[PBEsol] orthorhombic Y2Cu2Sn in No. 65: conventional cell volume (Z = 2) = 205.2 Å³, volume per atom = 20.52 Å³
[PBEsol] monoclinic Li2ZnSiSe2Te2 in No. 5: conventional cell volume (Z = 2) = 397.8 Å³
[MACE-MPA-0 (machine-learned potential)] Hf2ZrCoCu2Al3 in Amm2: conventional cell volume = 289.2 Å³, number of atoms in the cell = 18
[MACE-MPA-0 (machine-learned potential)] trigonal SrBiPO6 in No. 149: conventional cell volume (Z = 1) = 125.1 Å³
[optB86b-vdW] HfZrBI2 in P3m1: conventional cell volume (5 atoms) = 117.7 Å³
[SevenNet-l3i5 (machine-learned potential)] PdAu in Imm2: conventional cell volume (Z = 8) = 267.6 Å³
[MACE-MPA-0 (machine-learned potential)] monoclinic W2MoSi6 in No. 12: conventional cell volume = 243.5 Å³, number of atoms in the cell = 18, volume per atom = 13.53 Å³
[PBEsol] rhombohedral SrRhH6 in No. 166: conventional cell volume (hexagonal axes) = 233.3 Å³, number of formula units Z = 3, volume per atom = 9.719 Å³
[r²SCAN+D3(BJ)] AlAs: conventional cell volume (Z = 4) = 180.5 Å³, volume per atom = 22.56 Å³
[PBEsol] VS2 in P-3m1: conventional cell volume = 48.87 Å³, number of formula units Z = 1
[PET-OMAD-S (machine-learned potential)] AlB2-type NbB2 in No. 191: conventional cell volume = 27.33 Å³, number of atoms in the cell = 3
[PBEsol] monoclinic Cs2HgCl4 in No. 4: conventional cell volume = 500.6 Å³, number of formula units Z = 2
[PET-MAD-S 1.6 (machine-learned potential)] hexagonal close-packed La (remark: doubtful: it relaxed to a cell whose proportions differ from the given one's by over 8%): conventional cell volume (2 atoms) = 73.47 Å³
[MACE-MPA-0 (machine-learned potential)] tetragonal LaRh2Zn4 in No. 139: conventional cell volume (14 atoms) = 238.2 Å³
[r2SCAN] Ni5CuGe2 in Pbam: conventional cell volume = 179.2 Å³, number of formula units Z = 2
[PBEsol] NaCl-type SnS: conventional cell volume = 188.7 Å³, number of formula units Z = 4
[MACE-MPA-0 (machine-learned potential)] LiAu3 in Fmmm: conventional cell volume (Z = 4) = 273.6 Å³
[r2SCAN] Mo in Im-3m: conventional cell volume = 31.30 Å³, number of atoms in the cell = 2
[vdW-DF-cx] orthorhombic SrCaCdAsP in No. 36: conventional cell volume = 500.7 Å³, number of formula units Z = 4, volume per atom = 25.03 Å³
[r²SCAN+rVV10] rhombohedral Ba2NiGa in No. 160: conventional cell volume (hexagonal axes, Z = 3) = 421.3 Å³
[PBE] monoclinic SbS2 in No. 15: conventional cell volume = 608.6 Å³, number of atoms in the cell = 24
[r2SCAN] trigonal Sr3Ti2GeO9 in No. 164: conventional cell volume = 173.9 Å³, number of atoms in the cell = 15
[PBE+D3(BJ)] monoclinic SnP2 in No. 11: conventional cell volume (Z = 2) = 127.0 Å³, volume per atom = 21.16 Å³
[SevenNet-l3i5 (machine-learned potential)] rhombohedral CaHgSe2 in No. 166: conventional cell volume (hexagonal axes) = 310.8 Å³, number of formula units Z = 3
[r2SCAN] rhombohedral ScTaO2 in No. 160: conventional cell volume (hexagonal axes, Z = 3) = 136.3 Å³
[r²SCAN+rVV10] CsCuAu2S2 in C2/m: conventional cell volume (Z = 2) = 325.4 Å³, volume per atom = 27.12 Å³
[r2SCAN] tetragonal PrPd2O4 in No. 88: conventional cell volume = 356.7 Å³, number of atoms in the cell = 28, volume per atom = 12.74 Å³
[r²SCAN+rVV10] Hf2OS3 in Pnma: conventional cell volume (24 atoms) = 448.8 Å³
[r2SCAN] rhombohedral Ba2LaNbO6 in No. 148: conventional cell volume (hexagonal axes) = 485.9 Å³, number of atoms in the cell = 30, volume per atom = 16.20 Å³
[r2SCAN] orthorhombic Ca8In2SiN4 in No. 72: conventional cell volume (Z = 4) = 1355 Å³, volume per atom = 22.58 Å³
[r2SCAN] hexagonal Ta4ZnC2S in No. 187: conventional cell volume (8 atoms) = 111.0 Å³, volume per atom = 13.88 Å³
[r2SCAN] LaYZn2Ga2 in P3m1: conventional cell volume = 129.4 Å³, number of formula units Z = 1